Computed values

compound, space group, theory, result
CdGa2, I4/mmm, BEEF-vdW, conventional cell volume (Z = 2) 128.2 Å³
Sn2ZnHgSb4, "Ama2, orthorhombic", DFT-PBEsol, conventional cell volume 1049 Å³; number of atoms in the cell 32; volume per atom 32.78 Å³
PbO, Fm-3m, optPBE-vdW, unit cell volume 147.0 Å³; number of formula units Z 4; volume per atom 18.38 Å³
SnCuInAg, "Pmn2_1, orthorhombic", DFT (LDA), unit cell volume 154.3 Å³; number of atoms in the cell 8; volume per atom 19.28 Å³